First-principles data

When CsC₂N₂Br in R-3m is calculated with DFT (PBEsol), the softest optical mode frequency at q = 0 (negative if unstable) is -90.70 cm⁻¹, the mean clamped-ion dielectric constant is 2.205, the long-wavelength refractive index n_∞ averaged over polarisation directions is 1.485 and the n_e − n_o is 0.390. When GaIr₂Sc in Fm-3m is calculated with SevenNet-l3i5 (machine-learned potential), the softest optical mode frequency at q = 0 (negative if unstable) is 108.3 cm⁻¹. When SnCuLiMgS₄ in I-4 (+3% equibiaxial strain in (001), other strain components zero) is calculated with SevenNet-l3i5 (machine-learned potential), the softest optical mode frequency at q = 0 (negative if unstable) is 79.00 cm⁻¹. When 1T-SiTe2 in P-3m1 (+2.4% biaxial strain in the (0001) plane) is calculated with rVV10, the softest optical mode frequency at q = 0 (negative if unstable) is 76.33 cm⁻¹. When ordered Mg₀.₅Hg₀.₅Te in P-4m2 (under biaxial strain of +0.5% in the (001) plane) is calculated with B3LYP+SOC, the softest optical mode frequency at q = 0 (negative if unstable) is 36.88 cm⁻¹. We ran DFT (PBEsol) on Al₂In₃N₄As in R3m (under biaxial strain of -2% in the (10-10) plane) and found that its softest optical mode frequency at q = 0 (negative if unstable) is 38.65 cm⁻¹. We ran HSEsol on KTaO3 in Pm-3m (+3.6% shear strain between [001] and [110]) and found that its softest optical mode frequency at q = 0 (negative if unstable) is 58.03 cm⁻¹. When Sn₂PtCaSi in I4mm is calculated with r2SCAN meta-GGA, the softest optical mode frequency at q = 0 (negative if unstable) is 77.15 cm⁻¹.